Computed values

Task: estimate the r2SCAN result for BaAuZn2Ga (Imm2).
Answer: reflectance (450 nm) 62 %, reflectance (550 nm) 60 %, reflectance (633 nm) 71 % and reflectance (650 nm) 71 %

Q: What does r2SCAN give for Ba3PdCu (P21/m)?
A: The reflectance (450 nm) is 38 %, the reflectance (550 nm) is 48 %, the reflectance (633 nm) is 52 % and the reflectance (650 nm) is 52 %.